First-principles data

r²SCAN run on Ta4SnC2As (space group #187) finished: unit-cell volume = 119.8 Å³, number of atoms in the cell = 8
r²SCAN run on intermetallic HfMn3Pd12 (space group #123) finished: unit-cell volume = 241.8 Å³, number of atoms in the cell = 16, volume per atom = 15.11 Å³
AM05 run on CaBi2HfO6 (calcium bismuth hafnium oxide) (space group #146) finished: unit-cell volume (hexagonal axes) = 446.5 Å³, number of formula units Z = 3
r2SCAN+rVV10 run on TiTe3 (space group P21/m) finished: unit-cell volume (8 atoms) = 218.0 Å³
PET-OMAD-S (machine-learned potential) run on Sn5Pb7Si4 (tin lead silicide) (space group #156) finished: unit-cell volume (Z = 1) = 530.9 Å³
GGA-PBE run on D03 TaW3 finished: unit-cell volume (Z = 4) = 264.8 Å³, volume per atom = 16.55 Å³
PET-OMat-S (machine-learned potential) run on Y5ScP2As3Sb (space group #8) finished: unit-cell volume (24 atoms) = 583.5 Å³, volume per atom = 24.31 Å³
r²SCAN run on Ca2IrO4 (calcium iridium oxide) (space group #189) finished: unit-cell volume (21 atoms) = 252.0 Å³
PET-OMat-S (machine-learned potential) run on intermetallic PtAgCu2Al6 (space group #156) finished: unit-cell volume = 160.8 Å³, number of atoms in the cell = 10
MACE-MPA-0 (machine-learned potential) run on face-centered cubic Ag finished: unit-cell volume = 72.07 Å³, number of atoms in the cell = 4, volume per atom = 18.02 Å³
r²SCAN run on Cs3Rb2UO6 (cesium rubidium uranium oxide) (space group #12) finished: unit-cell volume (Z = 2) = 538.3 Å³, volume per atom = 22.43 Å³
r²SCAN run on KLu2NbO6 (potassium lutetium niobium oxide) (space group #12) finished: unit-cell volume (40 atoms) = 536.5 Å³
GGA-PBEsol run on intermetallic LuAu2 (space group #139) finished: unit-cell volume (6 atoms) = 115.9 Å³
PET-OMat (a learned potential that was trained on PBE), at its own relaxed structure and not DFT's run on rock-salt TiC (space group #225) finished: unit-cell volume = 81.60 Å³, number of formula units Z = 4, volume per atom = 10.20 Å³
GGA-PBE run on La4SbBi3 (space group #221) finished: unit-cell volume (Z = 1) = 290.4 Å³
GGA-PBE run on cubic ScN finished: unit-cell volume (8 atoms) = 92.23 Å³, volume per atom = 11.53 Å³
r²SCAN run on intermetallic PtNiCu2Al6 (space group #8) finished: unit-cell volume = 294.3 Å³, number of atoms in the cell = 20, volume per atom = 14.72 Å³
vdW-DF2 run on pyrite-type ZnS2 finished: unit-cell volume (12 atoms) = 237.2 Å³, volume per atom = 19.77 Å³
DFT-LDA run on intermetallic IrAl2 (space group #189) finished: unit-cell volume (Z = 3) = 127.2 Å³, volume per atom = 14.14 Å³
r²SCAN run on Sr2ZrSe4 (strontium zirconium selenide) (space group #60) finished: unit-cell volume = 1591 Å³, number of atoms in the cell = 56, volume per atom = 28.41 Å³
GGA-PBE run on cubic CsPbF3 finished: unit-cell volume (5 atoms) = 118.1 Å³, volume per atom = 23.61 Å³
r2SCAN+SOC run on V2Ta3Si4 (vanadium tantalum silicide) (space group #14) finished: unit-cell volume = 259.6 Å³, number of atoms in the cell = 18, volume per atom = 14.42 Å³
r²SCAN run on Sr2TiIrO6 (strontium titanium iridium oxide) (space group #12) finished: unit-cell volume (Z = 2) = 241.0 Å³
GGA-PBEsol run on δ-Ni2Al3 (space group #164) finished: unit-cell volume = 67.44 Å³, number of formula units Z = 1
r2SCAN+rVV10 run on LiRaP (lithium radium phosphide) (space group #62) finished: unit-cell volume = 328.8 Å³, number of formula units Z = 4
r²SCAN run on intermetallic ScCuAu4Al2 (space group #166) finished: unit-cell volume (hexagonal axes) = 400.6 Å³, number of formula units Z = 3
vdW-DF2 run on intermetallic Mg4InSn (space group #123) finished: unit-cell volume = 169.3 Å³, number of formula units Z = 1
r²SCAN run on rock-salt NbC (space group #225) finished: unit-cell volume (Z = 4) = 89.98 Å³, volume per atom = 11.25 Å³
HSE run on Ag2InBS4 (space group I-4) finished: unit-cell volume = 324.9 Å³, number of formula units Z = 2, volume per atom = 20.30 Å³
r²SCAN run on CoAl2Si2 (cobalt aluminum silicide) (space group #12) finished: unit-cell volume = 279.0 Å³, number of atoms in the cell = 20
rVV10 run on B3N2As (space group #155) finished: unit-cell volume (hexagonal axes, 36 atoms) = 482.0 Å³
SevenNet-0 (machine-learned potential) run on NbO2 (niobium oxide) (space group #14) finished: unit-cell volume = 145.8 Å³, number of formula units Z = 4, volume per atom = 12.15 Å³